At the DFT (PBEsol) level, LuRuCdH6 (F-43m) shows a unit cell volume (36 atoms) of 313.6 Å³. According to HSEsol, Ba2ScO4 (I4/mmm, No. 139) has a cell volume (14 atoms) of 222.7 Å³. At the DFT (r2SCAN) level, MnVF6 (R-3, No. 148) shows a unit cell volume (hexagonal axes) of 309.1 Å³ and a number of atoms in the cell of 24. At the r²SCAN+U level, Cu2MgHfO4 (P2/m, No. 10) shows a unit cell volume of 100.1 Å³, a number of formula units Z of 1 and a volume per atom of 12.51 Å³. At the r²SCAN+D3(BJ) level, Pt3TeSe5 (R3, No. 146) shows a volume of the conventional unit cell (hexagonal axes, 27 atoms) of 580.0 Å³. According to DFT (r2SCAN), YRh2In (P4/mmm) has a cell volume of 71.44 Å³ and a number of atoms in the cell of 4. At the DFT (r2SCAN) level, Zn3Ga10Ge3P16 (P-43n, No. 218) shows a cell volume V of 1288 Å³ and a number of formula units Z of 2. According to DFT (r2SCAN), ZnAl2TiN4 (P3m1, No. 156) has a unit cell volume of 84.00 Å³ and a number of atoms in the cell of 8.